r2SCAN gives Sc6Ru2Al (space group Immm) an energy above hull of 46 meV/atom, a cohesive energy of 4.90 eV/atom, a states at Fermi level of 0.75 per eV per atom, an unenhanced Sommerfeld coefficient of 15.84 mJ/(mol K²) and a density of 4.45 g/cm³.
r2SCAN predicts that Fe3Ge (space group Pmmn) has an energy above hull of 71 meV/atom, a cohesive energy of 4.47 eV/atom, a states at Fermi level of 0.47 per eV per atom, an unenhanced Sommerfeld coefficient of 4.44 mJ/(mol K²) and a density of 8.08 g/cm³.
r2SCAN+rVV10 gives BaHfBi2 (space group R-3m) an energy above hull of 13 meV/atom, a cohesive energy of 4.18 eV/atom, a states at Fermi level of 0.18 per eV per atom, an unenhanced Sommerfeld coefficient of 1.68 mJ/(mol K²), a density of 9.05 g/cm³ and a formation energy with spin-orbit coupling of -0.678 eV/atom.
PBEsol+DMFT gives LaRhAl4Si2 (space group P4/mmm) an electronic heat capacity coefficient γ of 4.800 mJ/(mol K²).
PBEsol+DMFT gives PdNiP (space group P4/nmm) an electronic heat capacity coefficient γ of 4.311 mJ/(mol K²).
PBEsol+DMFT predicts that Hf3V2C3N2 (space group I4/mmm) has an electronic heat capacity coefficient γ of 14.79 mJ/(mol K²).
r2SCAN gives Ba2PtSi3 (space group Fmmm) an energy above hull of 14 meV/atom, a cohesive energy of 4.71 eV/atom, a states at Fermi level of 0.54 per eV per atom, an unenhanced Sommerfeld coefficient of 7.68 mJ/(mol K²), a density of 6.00 g/cm³ and a formation energy with spin-orbit coupling of -0.745 eV/atom.
r2SCAN predicts that YTaSi (space group I4/mmm) has an energy above hull of 40 meV/atom, a cohesive energy of 6.22 eV/atom, a states at Fermi level of 0.57 per eV per atom, an unenhanced Sommerfeld coefficient of 4.05 mJ/(mol K²), a density of 7.97 g/cm³ and a formation energy with spin-orbit coupling of -0.641 eV/atom.
r2SCAN predicts that Mo2Cr3C2 (space group C2/m) has an energy above hull of 139 meV/atom, a cohesive energy of 5.23 eV/atom, a states at Fermi level of 0.60 per eV per atom, an unenhanced Sommerfeld coefficient of 9.94 mJ/(mol K²) and a density of 8.41 g/cm³.
PBEsol+DMFT predicts that a sheet of NbTi2Te6 (space group C2/m) (1 layer) has an electronic heat capacity coefficient γ of 17.082 mJ/(mol K²).
r2SCAN gives NdTeF (space group P4/nmm) a vibrational entropy (50 K) of 13.2 J/(mol K), a vibrational entropy (100 K) of 40.2 J/(mol K), a vibrational entropy (200 K) of 82.2 J/(mol K), a vibrational entropy (298 K) of 109.8 J/(mol K), a vibrational entropy (600 K) of 160.8 J/(mol K) and a vibrational entropy (1000 K) of 198.9 J/(mol K).
r2SCAN+rVV10 gives Co3Bi2Se2 (space group C2/m) an energy above hull of 133 meV/atom, a cohesive energy of 3.71 eV/atom, a states at Fermi level of 0.43 per eV per atom, an unenhanced Sommerfeld coefficient of 7.21 mJ/(mol K²), a density of 8.95 g/cm³ and a formation energy with spin-orbit coupling of -0.043 eV/atom.
r2SCAN predicts that PtGaCrO6 (space group P42nm) has a vibrational entropy (50 K) of 4.5 J/(mol K), a vibrational entropy (100 K) of 25.2 J/(mol K), a vibrational entropy (200 K) of 82.8 J/(mol K), a vibrational entropy (298 K) of 138.6 J/(mol K), a vibrational entropy (600 K) of 269.1 J/(mol K) and a vibrational entropy (1000 K) of 377.1 J/(mol K).
PBEsol+DMFT predicts that Cr4Al3 (space group I4/mmm) has an electronic heat capacity coefficient γ of 32.046 mJ/(mol K²).
r2SCAN predicts that Li2CuAl2 (space group R-3m) has an energy above hull of 0.0 meV/atom, a cohesive energy of 3.10 eV/atom, a states at Fermi level of 0.16 per eV per atom, an unenhanced Sommerfeld coefficient of 1.90 mJ/(mol K²) and a density of 3.19 g/cm³.
PBEsol+DMFT gives RuCoNiAl3 (space group P4mm) an electronic heat capacity coefficient γ of 5.622 mJ/(mol K²).
PBEsol+DMFT gives CoPt2Al2 (space group Imm2) an electronic heat capacity coefficient γ of 9.370 mJ/(mol K²).
r2SCAN predicts that CoNi12Sb3 (space group P4/mmm) has an energy above hull of 48 meV/atom, a cohesive energy of 4.31 eV/atom, a states at Fermi level of 0.85 per eV per atom, an unenhanced Sommerfeld coefficient of 32.0 mJ/(mol K²), a density of 9.68 g/cm³ and a formation energy with spin-orbit coupling of -0.049 eV/atom.
PBEsol+DMFT gives Fe6AlGaGe4 (space group Immm) an electronic heat capacity coefficient γ of 248.6 mJ/(mol K²).
r2SCAN predicts that TlTi5Se8 (space group C2/m) has a cohesive energy of 4.55 eV/atom, a states at Fermi level of 0.35 per eV per atom, an unenhanced Sommerfeld coefficient of 11.3 mJ/(mol K²), a density of 5.86 g/cm³ and a formation energy with spin-orbit coupling of -1.273 eV/atom.
r2SCAN predicts that Ti5ZnIn2 (space group I4/mmm) has an energy above hull of 68 meV/atom, a cohesive energy of 3.88 eV/atom, a states at Fermi level of 0.90 per eV per atom, an unenhanced Sommerfeld coefficient of 16.88 mJ/(mol K²) and a density of 6.23 g/cm³.
r2SCAN predicts that YSc2MgZn4 (space group R-3m) has an energy above hull of 64 meV/atom, a cohesive energy of 2.79 eV/atom, a states at Fermi level of 0.65 per eV per atom, an unenhanced Sommerfeld coefficient of 12.32 mJ/(mol K²) and a density of 5.01 g/cm³.
PBEsol+DMFT predicts that YCo2Si (space group Cmcm) has an electronic heat capacity coefficient γ of 9.340 mJ/(mol K²).
r2SCAN gives TaCoCuAl (space group F-43m) an energy above hull of 120 meV/atom, a cohesive energy of 5.30 eV/atom, a states at Fermi level of 0.05 per eV per atom, an unenhanced Sommerfeld coefficient of 0.52 mJ/(mol K²), a density of 10.32 g/cm³ and a formation energy with spin-orbit coupling of -0.253 eV/atom.
r2SCAN predicts that Ir3Ge (space group I4/mcm) has a lowest optical phonon at the zone centre (negative if imaginary) of 67.46 cm⁻¹, a mean linear thermal expansion coefficient at 300 K of 7.439 10⁻⁶/K, a mean Grüneisen parameter at 300 K of 2.440, a heat capacity at constant pressure at 300 K of 98.04 J/(mol K) and an entropy at 298.15 K of 141.92 J/(mol K).
PBEsol+DMFT predicts that Co4AgRu5 (space group P4/mmm) (constrained to the Co4AgAl5 lattice) has an electronic heat capacity coefficient γ of 109.2 mJ/(mol K²).
r2SCAN predicts that Sr(PF6)F (space group P-1) has a vibrational entropy (50 K) of 26.1 J/(mol K), a vibrational entropy (100 K) of 68.4 J/(mol K), a vibrational entropy (200 K) of 141.3 J/(mol K), a vibrational entropy (298 K) of 201.6 J/(mol K), a vibrational entropy (600 K) of 333.0 J/(mol K) and a vibrational entropy (1000 K) of 441.9 J/(mol K).
r2SCAN gives Cr2MnZnN (space group Amm2) an energy above hull of 48 meV/atom, a cohesive energy of 3.63 eV/atom, a states at Fermi level of 0.19 per eV per atom, an unenhanced Sommerfeld coefficient of 2.20 mJ/(mol K²) and a density of 6.31 g/cm³.
r2SCAN predicts that Y3PN5 (space group I4/mcm) has an energy above hull of 139 meV/atom, a cohesive energy of 5.87 eV/atom, a states at Fermi level of 0.41 per eV per atom, an unenhanced Sommerfeld coefficient of 8.73 mJ/(mol K²) and a density of 5.57 g/cm³.
r2SCAN predicts that La6In5Sb (space group Immm) has an energy above hull of 83 meV/atom, a cohesive energy of 3.90 eV/atom, a states at Fermi level of 0.71 per eV per atom, an unenhanced Sommerfeld coefficient of 19.9 mJ/(mol K²), a density of 6.90 g/cm³ and a formation energy with spin-orbit coupling of -0.728 eV/atom.
r2SCAN gives Ti6ON (space group P-31c) an energy above hull of 15 meV/atom, a cohesive energy of 5.77 eV/atom, a states at Fermi level of 0.68 per eV per atom, an unenhanced Sommerfeld coefficient of 12.80 mJ/(mol K²) and a density of 4.82 g/cm³.
r2SCAN predicts that V6CrRu (space group Pm-3) has an energy above hull of 80 meV/atom, a cohesive energy of 4.84 eV/atom, a states at Fermi level of 0.85 per eV per atom, an unenhanced Sommerfeld coefficient of 16.00 mJ/(mol K²) and a density of 7.19 g/cm³.